compound  space group  system  method  remark  E_vac − E_CBM [eV]
BaSrAg2P2(0001)  P-3m1  outermost layer half a layer of Ba, subsurface AgP, from the bulk band edges  DFT-HSE06  The ionisation energy lies outside the usual range, so it may be wrong  0.51